Ni3RbO6 in C2/m
functional: r²SCAN+rVV10
cell volume (Z = 2): 271.6 Å³

YTlGeCl6 in P312
functional: SevenNet-l3i5 (machine-learned potential)
cell volume: 294.1 Å³
number of atoms in the cell: 9

β′-ZnAg in Pm-3m
functional: r2SCAN
cell volume: 31.16 Å³
number of formula units Z: 1
volume per atom: 15.58 Å³

HgZnSe2 in Cm
functional: MACE-MPA-0 (machine-learned potential)
cell volume: 434.1 Å³
number of formula units Z: 4

Hg4CdS5 in I-4m2
functional: MACE-MPA-0+D3(BJ) (machine-learned potential)
cell volume (20 atoms): 518.8 Å³
volume per atom: 25.94 Å³

wurtzite ZnSe in P63mc
functional: LDA
cell volume (Z = 2): 86.69 Å³

Th2Ni3P4 in P-4m2
functional: r2SCAN
cell volume (Z = 1): 146.1 Å³

Ag14Pt8F in P3m1
functional: r2SCAN
cell volume: 367.1 Å³
number of atoms in the cell: 23